DFT results

Fr₂GaI₆In (space group No. 225)
functional: r2SCAN+rVV10
unit-cell volume (40 atoms): 1710 Å³

WTeO6 (space group P4/mmm)
functional: MACE-MPA-0 (machine-learned potential)
unit-cell volume: 113.7 Å³
number of atoms in the cell: 8